{"compound": "orthorhombic PtSi", "space_group": "No. 62", "method": "PBE", "cell volume (8 atoms) [Å³]": 123.1}
{"compound": "VFeBeAl", "space_group": "No. 216", "method": "r2SCAN", "cell volume [Å³]": 177.3, "number of atoms in the cell": 16}
{"compound": "TiNbVBi", "space_group": "I4/mmm", "method": "HSE06", "cell volume [Å³]": 286.0, "number of atoms in the cell": 16}
{"compound": "β-Mg3As2", "method": "PET-OMat-S+D3(BJ) (machine-learned potential)", "cell volume (Z = 1) [Å³]": 102.6, "volume per atom [Å³]": 20.51}
{"compound": "MgNi8Zn11Ge4", "space_group": "No. 44", "method": "r2SCAN+rVV10", "cell volume [Å³]": 622.1, "number of atoms in the cell": 48}
{"compound": "Cd5ZnS6", "space_group": "No. 156", "method": "r2SCAN", "cell volume [Å³]": 292.6, "number of formula units Z": 1}
{"compound": "NaCl-type YS", "method": "LDA", "cell volume [Å³]": 158.9, "number of atoms in the cell": 8}
{"compound": "Li3CrF6", "space_group": "No. 146", "method": "HSE06", "cell volume (hexagonal axes) [Å³]": 296.4, "number of atoms in the cell": 30, "volume per atom [Å³]": 9.880}
{"compound": "BaNiC2", "space_group": "No. 38", "method": "r2SCAN", "cell volume (Z = 2) [Å³]": 125.9, "volume per atom [Å³]": 15.74}
{"compound": "Y6AuAg5", "space_group": "No. 10", "method": "PBEsol", "remark": "doubtful: it relaxed to a cell whose proportions differ from the given one's by over 8%", "cell volume [Å³]": 274.3, "number of formula units Z": 1}
{"compound": "Zr3TiC2Sn2", "space_group": "No. 156", "method": "optB88-vdW", "cell volume [Å³]": 138.9, "number of atoms in the cell": 8}
{"compound": "Cs2AlH5", "space_group": "No. 123", "method": "PBEsol", "cell volume (Z = 1) [Å³]": 151.2}
{"compound": "Fe3Co3Pd2Ni4", "space_group": "Cm", "method": "SevenNet-l3i5 (machine-learned potential)", "cell volume (Z = 2) [Å³]": 277.5, "volume per atom [Å³]": 11.56}
{"compound": "NbW2MoB4", "space_group": "No. 38", "method": "PBEsol", "cell volume [Å³]": 167.1, "number of formula units Z": 2}
{"compound": "YSc4N5", "space_group": "I4/mmm", "method": "AM05", "cell volume (Z = 2) [Å³]": 237.9, "volume per atom [Å³]": 11.90}
{"compound": "Cr", "space_group": "No. 229", "method": "r2SCAN+rVV10", "cell volume (2 atoms) [Å³]": 22.29}